DFT results

According to DFT-r2SCAN, rhombohedral Br5 Cu1 Li4 in R3m has a hole effective mass (harmonic mean over directions) of 1.225 m_0.